Task: estimate the r²SCAN result for 155Gd Mössbauer spectroscopy of monoclinic K3GdV2O8 (potassium gadolinium vanadium oxide) (space group No. 11).
Answer: Gd isomer shift relative to the SmPd3 source 0.58 mm/s, quadrupolar coupling constant at the Gd nucleus -7.90 mm/s, principal component of the electric field gradient at the gadolinium site -17.9 ×10²¹ V/m² and Gd quadrupolar asymmetry parameter η_Q 0.15